Crystal; Space group; Theory; Cell volume [Å³]; Number of formula units Z; Volume per atom [Å³]
CeS2; P21/c; r2SCAN; 270.4; 4; 22.53